Calculated properties

- MoReS2Se2 (P3m1): PBE+D3(BJ) conventional cell volume (6 atoms) 109.0 Å³, volume per atom 18.16 Å³
- NaNpN2 (C2/m, No. 12): r2SCAN conventional cell volume 121.0 Å³, number of atoms in the cell 8
- CoCuAl2 (I4/mmm, No. 139): PBEsol conventional cell volume 192.6 Å³, number of atoms in the cell 16
- PtNiCu6 (P4/mmm, No. 123): HSE06 conventional cell volume 97.50 Å³, number of formula units Z 1, volume per atom 12.19 Å³
- LaPtPdIn (P63mc, No. 186): r2SCAN conventional cell volume 176.3 Å³, number of formula units Z 2, volume per atom 22.04 Å³
- Y5RhZn4 (P4/mmm, No. 123): r2SCAN conventional cell volume 220.7 Å³, number of formula units Z 1
- Ca7Ag24AuF48 (Cmm2): r2SCAN conventional cell volume (Z = 2) 2541 Å³
- HfNbO4 (I41/a, No. 88): PBE conventional cell volume (Z = 4) 270.6 Å³, volume per atom 11.27 Å³